Calculated properties

At the DFT-PBEsol level, cubic sodium lithium selenide NaLiSe (F-43m) shows a mean electron mass of 0.25 m_e.